* Y₂Ni₂I (No. 194): a learned potential, harmonic, at constant volume, on a structure that the potential relaxed and DFT didn't MLIP harmonic C_V(298 K) 120.0 J/(mol K)
* NaMgBO₃ (No. 198), element: Na: a learned potential, harmonic, at constant volume, on a structure that the potential relaxed and DFT didn't MLIP harmonic C_V(298 K) 100.2 J/(mol K)
* LaNi4Sb4 (Cmcm), element: La: a learned potential, harmonic, at constant volume, on a structure that the potential relaxed and DFT didn't MLIP harmonic C_V(298 K) 215.1 J/(mol K)
* TaO(PO₄) (tantalum oxyphosphate) (No. 44): a learned potential, harmonic, at constant volume, on a structure that the potential relaxed and DFT didn't MLIP harmonic C_V(298 K) 112.7 J/(mol K)
* SrCu₂ (No. 191): a learned potential, harmonic, at constant volume, on a structure that the potential relaxed and DFT didn't MLIP harmonic C_V(298 K) 72.6 J/(mol K)
* ZrPd₂Zn (No. 194): a learned potential, harmonic, at constant volume, on a structure that the potential relaxed and DFT didn't MLIP harmonic C_V(298 K) 95.2 J/(mol K)
* BaPbCl₄ (No. 123): a learned potential, harmonic, at constant volume, on a structure that the potential relaxed and DFT didn't MLIP harmonic C_V(298 K) 144.6 J/(mol K)
* GaMoO4 (C2/m): a learned potential, harmonic, at constant volume, on a structure that the potential relaxed and DFT didn't MLIP harmonic C_V(298 K) 108.0 J/(mol K)
* Co₃Ni₂Zn (No. 123): PET-OMat, harmonic, at constant volume, on a structure that the potential relaxed and DFT didn't MLIP harmonic C_V(298 K) 139.8 J/(mol K)
* BaBeSi₃O₈ (No. 143), element: Ba: a learned potential, harmonic, at constant volume, on a structure that the potential relaxed and DFT didn't MLIP harmonic C_V(298 K) 200 J/(mol K)
* Lu₂SnTe₄ (No. 15): PET-MAD, harmonic, at constant volume, on a structure that the potential relaxed and DFT didn't MLIP harmonic C_V(298 K) 171.5 J/(mol K)
* LiBF₄ (lithium tetrafluoroborate) (No. 88): a learned potential, harmonic, at constant volume, on a structure that the potential relaxed and DFT didn't MLIP harmonic C_V(298 K) 100.8 J/(mol K)